Calculated properties

When Ti3VRh2 in P4/mmm is calculated with r2SCAN, the energy above hull (E_hull) is 21 meV/atom, the cohesive energy of the solid is 5.54 eV/atom, the DOS at E_F is 0.62 per eV per atom, the unenhanced Sommerfeld coefficient γ is 8.70 mJ/(mol K²) and the density is 7.45 g/cm^3. When ScGe in Cmcm is calculated with r2SCAN, the isobaric heat capacity at room temperature is 48.0 J/(mol K), the specific heat (300 K) is 0.408 J/(g K) and the electronic contribution to the heat capacity is 0.6 J/(mol K). When BaS₂ in C2/c (element: Ba) is calculated with r2SCAN, harmonic, the ω_upper/ω_lower of the lowest phonon gap (r2SCAN, 1 if none) is 2.18, the vibrational zero-point energy at the r²SCAN level is 30.4 meV/atom, the vib. entropy (298 K, r2SCAN) is 111.3 J/(mol K), the barium phonon band centre ω_av (r2SCAN) is 86 cm-1, the barium mean force constant ⟨F⟩ calculated with r2SCAN is 72 N/m and the 1D u_rms(Ba) at 0 K (r2SCAN) is 0.042 angstrom. When Ti₂Mo₁₃ in P1̄ is calculated with r2SCAN, the energy above hull (E_hull) is 0.0 meV/atom, the cohesive energy of the solid is 5.60 eV/atom, the DOS at E_F is 0.50 per eV per atom, the unenhanced Sommerfeld coefficient γ is 17.7 mJ/(mol K²) and the density is 9.52 g/cm^3. We ran r2SCAN+rVV10 on Ag₅Br₄Cl₂ in C2/m and found that its energy above hull (E_hull) is 52 meV/atom, its cohesive energy of the solid is 2.67 eV/atom, its DOS at E_F is 0.62 per eV per atom, its unenhanced Sommerfeld coefficient γ is 16.2 mJ/(mol K²) and its density is 5.60 g/cm^3. We ran PBEsol+DMFT on rock-salt TiN and found that its Sommerfeld constant is 2.330 mJ/(mol K²). As measured, TiN (Fm-3m) has a Sommerfeld coefficient of 2.5 mJ/(mol K²) (low-temperature specific heat). When Na₅MnO₄ in Pmn2₁ is calculated with r2SCAN+U, the constant-volume heat capacity at 50 K is 34 J/(mol K), the constant-volume heat capacity at 100 K is 102 J/(mol K), the constant-volume heat capacity at 200 K is 180 J/(mol K), the constant-volume heat capacity at 298 K is 212 J/(mol K), the constant-volume heat capacity at 600 K is 239 J/(mol K) and the constant-volume heat capacity at 1000 K is 245 J/(mol K). When K₃Sc₂HfTe₆ in C2/m is calculated with r2SCAN+rVV10, the energy above hull (E_hull) is 16 meV/atom, the cohesive energy of the solid is 4.08 eV/atom, the DOS at E_F is 0.44 per eV per atom, the unenhanced Sommerfeld coefficient γ is 12.5 mJ/(mol K²), the density is 5.07 g/cm^3 and the ΔH_f (incl. SOC) is -1.329 eV/atom. When ZrNbC in R3m is calculated with PBEsol, the lowest ω_opt(Γ) (< 0 if imaginary) is 180.5 cm-1, the orientation-averaged linear thermal expansion coefficient α_L(300 K) is 4.720 10⁻⁶/K, the thermodynamic Grüneisen parameter γ_th at room temperature is 1.082, the C_p(300 K) is 61.62 J/(mol K) and the S at 298.15 K is 67.35 J/(mol K). We ran PBEsol+DMFT on CaFe₂B₂ in I4/mmm and found that its Sommerfeld constant is 27.485 mJ/(mol K²). When In₂AsN in P2₁ is calculated with PET-MAD, harmonic, at constant volume, on a structure that the potential relaxed and DFT didn't, the harmonic heat capacity at 298 K by a learned potential is 87.2 J/(mol K). When the (1 0 0) facet of CoGe in Pnma (10.7 Å slab) is calculated with PBEsol+DMFT, the Sommerfeld constant is 17.750 mJ/(mol K²).